{"compound": "orthorhombic AuNa2Sb", "space_group": "Cmcm, no. 63", "system": "electron carriers", "method": "r2SCAN+SOC", "remark": "The undoped crystal's own electrons and holes change the coefficient by 10 μV/K or more up to 10¹⁸ per cm³ at 600 K and up to 10¹⁹ at 900 K, and the second set's often at heavier doping and lower temperature too. Those values hang on the gap, and on giving electrons and holes the same relaxation time. r2SCAN usually makes a gap too narrow. HSE06 gives these bands a gap of 0.53 eV", "600 K Seebeck coefficient when doped to 1e+18 carriers per cubic centimeter [μV K⁻¹]": -194, "600 K Seebeck coefficient when doped to 1e+19 carriers per cubic centimeter [μV K⁻¹]": -288, "600 K Seebeck coefficient when doped to 1e+20 carriers per cubic centimeter [μV K⁻¹]": -136}
{"compound": "monoclinic BaO8P2Si", "space_group": "C2/m, no. 12", "system": "holes", "method": "r2SCAN+SOC", "600 K Seebeck coefficient when doped to 1e+18 carriers per cubic centimeter [μV K⁻¹]": 752, "600 K Seebeck coefficient when doped to 1e+19 carriers per cubic centimeter [μV K⁻¹]": 554, "600 K Seebeck coefficient when doped to 1e+20 carriers per cubic centimeter [μV K⁻¹]": 355, "600 K Seebeck coefficient when doped to 1e+21 carriers per cubic centimeter [μV K⁻¹]": 159}
{"compound": "tetragonal AgBO4Zn2", "space_group": "I-42m, no. 121", "system": "electron carriers", "method": "r2SCAN+SOC", "remark": "The undoped crystal's own electrons and holes change the coefficient by 10 μV/K or more up to 10¹⁸ per cm³ at 900 K, and the second set's often at heavier doping and lower temperature too. Those values hang on the gap, and on giving electrons and holes the same relaxation time. r2SCAN usually makes a gap too narrow. HSE06 gives these bands a gap of 2.09 eV", "600 K Seebeck coefficient when doped to 1e+18 carriers per cubic centimeter [μV K⁻¹]": -432, "600 K Seebeck coefficient when doped to 1e+19 carriers per cubic centimeter [μV K⁻¹]": -240, "600 K Seebeck coefficient when doped to 1e+20 carriers per cubic centimeter [μV K⁻¹]": -86}
{"compound": "fersmite (calcium metaniobate)", "system": "electron carriers", "method": "r2SCAN+SOC", "remark": "The electrons are so heavy that they may hop rather than move in bands, which the calculation assumes", "600 K Seebeck coefficient when doped to 1e+18 carriers per cubic centimeter [μV K⁻¹]": -840, "600 K Seebeck coefficient when doped to 1e+19 carriers per cubic centimeter [μV K⁻¹]": -642, "600 K Seebeck coefficient when doped to 1e+20 carriers per cubic centimeter [μV K⁻¹]": -444, "600 K Seebeck coefficient when doped to 1e+21 carriers per cubic centimeter [μV K⁻¹]": -244}